Computed values

CsBr4 (space group P2_1/c) by r2SCAN+rVV10 => unit cell volume 720.2 Å³, number of atoms in the cell 20
CdKI3 (space group Pm-3m) by r²SCAN => volume of the conventional unit cell (Z = 1) 210.0 Å³, volume per atom 42.00 Å³
Li2PtSn (space group F-43m) by HISS => volume of the unit cell (Z = 4) 248.1 Å³
MoNb5C3B3 (space group P3m1) by r²SCAN => conventional cell volume 138.8 Å³, number of atoms in the cell 12
La12Nb3IO28 (space group Pm) by r²SCAN => volume of the unit cell (44 atoms) 676.7 Å³
Ba3Au2Sc2O5 (space group I4/mmm) by r²SCAN => unit cell volume (24 atoms) 450.2 Å³
NbP (space group I4_1md) by LDA => cell volume V (8 atoms) 123.0 Å³, volume per atom 15.38 Å³
Li2Ni23O24 (space group P2/m) by r2SCANh => volume of the unit cell 437.6 Å³, number of atoms in the cell 49
Al (space group I4/mmm) by PBE => unit cell volume (2 atoms) 34.09 Å³
MoCa2O5 (space group I4mm) by vdW-DF-C09 => volume of the unit cell (16 atoms) 230.6 Å³
HfTi3CN2 (space group Imm2) by r²SCAN => conventional cell volume (Z = 2) 165.2 Å³
SnY2Se4 (space group C2/m) by PBEsol => cell volume (14 atoms) 402.2 Å³, volume per atom 28.73 Å³
TiSmGe (space group I4/mmm) by r²SCAN => unit cell volume 264.7 Å³, number of formula units Z 4
Cu3RhTi4 (space group P4mm) by SevenNet-0 (machine-learned potential) => cell volume (Z = 1) 118.6 Å³, volume per atom 14.82 Å³
NiHfAs2 (space group P6_3/mmc) by r2SCAN+rVV10 => volume of the unit cell (8 atoms) 132.2 Å³
PtTe2 (space group Pnnm) by optB88-vdW => volume of the conventional unit cell (Z = 2) 164.6 Å³